First-principles data

Calculations on Ca4AsS2Cl (I4/mmm) with HSE06 hybrid DFT yield a ΔE_f of -2.04 eV atom⁻¹.